When Li₂MgAl₄Te₈ [C2, no. 5] is calculated with r²SCAN+rVV10, the unit cell volume (Z = 2) is 927.3 Å³ and the volume per atom is 30.91 Å³.